Calculated properties

At the r²SCAN level, tetragonal Ba$_2$SrIn$_2$O$_6$ (I4/mmm, no. 139) shows a frequency of the highest phonon mode of 669 cm-1, a highest Γ-point LO phonon wavenumber of 635 cm-1, a first moment of the normalized phonon density of states of 244 cm-1, a T$_D$ derived from the average phonon frequency of 468 K, a largest gap in the phonon spectrum of 0 cm-1 and a zero-point energy of 45.4 meV per atom.

At the r²SCAN level, Pd9Si2 (Pnma) shows a frequency of the highest phonon mode of 395 cm-1, a first moment of the normalized phonon density of states of 162 cm-1, a T$_D$ derived from the average phonon frequency of 311 K, a largest gap in the phonon spectrum of 33 cm-1, a zero-point energy of 30.2 meV per atom and a specific isochoric heat capacity c$_v$ at T = 298 K of 0.255 J/g·K.

At the r2SCAN+rVV10 level, monoclinic FeCH$_3$PO$_3$·H$_2$O (P2$_1$, no. 4) shows a frequency of the highest phonon mode of 3673 cm-1, a highest Γ-point LO phonon wavenumber of 3673 cm-1, a first moment of the normalized phonon density of states of 955 cm-1, a T$_D$ derived from the average phonon frequency of 1833 K, a largest gap in the phonon spectrum of 1439 cm-1 and a zero-point energy of 177.7 meV per atom.

At the r2SCAN+rVV10 level, K8TiAs4 (Fd-3m) shows a frequency of the highest phonon mode of 276 cm-1, a highest Γ-point LO phonon wavenumber of 276 cm-1, a first moment of the normalized phonon density of states of 120 cm-1, a T$_D$ derived from the average phonon frequency of 230 K, a largest gap in the phonon spectrum of 69 cm-1 and a zero-point energy of 22.3 meV per atom.